Simulation summary

Within DFT-PBEsol, orthorhombic calcium bromide (Pnnm, orthorhombic) (in the CaCl2 lattice) is found to have a hole mass (harmonic mean over directions) of 0.833 m_e.